Computed values

amorphous Sn$_{0.65}$Zn$_{0.25}$Ga$_{0.1}$O$_x$ by r2SCAN+rVV10 (remark: a learned potential made the glass) => ion-clamped dielectric constant 4.26, ε$_{static}$ 15.2
amorphous Si$_{0.5}$K$_{0.29}$Na$_{0.21}$O$_x$ by r2SCAN+rVV10 (remark: a learned potential made the glass) => ion-clamped dielectric constant 2.22, ε$_{static}$ 6.13
amorphous Ti$_{0.75}$Ta$_{0.25}$O$_x$ by r2SCAN+rVV10 (remark: a learned potential made the glass) => ion-clamped dielectric constant 5.20, ε$_{static}$ 27.0
amorphous PbO-Bi$_2$O$_3$-SiO$_2$ (22.9 mol% SiO$_2$ and 19.4 mol% Bi$_2$O$_3$, balance PbO) by r2SCAN+rVV10 (remark: a learned potential made the glass; the cells have voids) => ion-clamped dielectric constant 4.41, ε$_{static}$ 20.4
amorphous Zr58Hf27La15 oxynitride with 28% N by r2SCAN+rVV10 (remark: a learned potential made the glass) => ion-clamped dielectric constant 5.47, ε$_{static}$ 27.1
amorphous Al$_{0.47}$Si$_{0.21}$Hf$_{0.19}$Ti$_{0.13}$O$_x$ by r2SCAN+rVV10 (remark: a learned potential made the glass) => ion-clamped dielectric constant 3.24, ε$_{static}$ 10.2
amorphous In$_{0.57}$Zn$_{0.22}$Sn$_{0.13}$Ga$_{0.08}$O$_x$ by r2SCAN+rVV10 (remark: a learned potential made the glass) => ion-clamped dielectric constant 4.39, ε$_{static}$ 15.2
amorphous Ge–As–Te–Se (34 at.% Ge, 10 at.% As, 26 at.% Te and 30 at.% Se) by r2SCAN+rVV10 (remark: a learned potential made the glass) => ion-clamped dielectric constant 10.8, ε$_{static}$ 17.3